Computed values

Calculations on CaCdPH (R-3m) with AM05 yield a calculated min. direct gap of 1.571 eV. With HSE, we obtain for In2AlGaAs2Sb2 (Pm) (-3% isotropic strain within the (001) plane) a calculated min. direct gap of 0.372 eV. Calculations on Y6WO12 (R-3) with B3PW91 yield a calculated min. direct gap of 4.847 eV. Calculations on Bi2SnTeSe4 (P1) with DFT-LDA yield a calculated min. direct gap of 0.742 eV. Calculations on delafossite YCuO2 (R-3m) with HSE yield a calculated min. direct gap of 4.057 eV. Calculations on CuNiSbS3 (P212121) (+1% biaxial strain in the (001) plane) with HSE yield a calculated min. direct gap of 1.452 eV. Calculations on CuCd2GaS4 (I-42m) (-0.5% uniaxial strain parallel to [001]) with HSE yield a calculated min. direct gap of 1.934 eV, a hole eff. mass (directional harmonic avg.) of 0.776 m0, an energy difference ΔE with respect to the unstrained lattice of 0.084 meV per atom and a uniaxial stress (+ tensile, − compressive) of -0.242 GPa. With evGW@r²SCAN, we obtain for ZrPtS2Se2 (C2/m) a calculated min. direct gap of 1.419 eV. Calculations on NaGaSTe (Ima2) (at 4.5 GPa) with GGA-PBEsol yield a calculated min. direct gap of 1.052 eV. Calculations on BaSr5Si2O10 (Fmm2) with HSE yield a calculated min. direct gap of 5.226 eV. With evGW@r²SCAN, we obtain for Pb7SnSe8 (Fm-3m) (remark: doubtful: the gap is so narrow that the bands may be crossed or inverted) a calculated min. direct gap of 0.074 eV. With LAK, we obtain for Ga4Al3As7 (R3) (under an applied pressure of 2 GPa) (remark: doubtful: the result may owe much to the strain of another method's geometry) a calculated min. direct gap of 2.322 eV.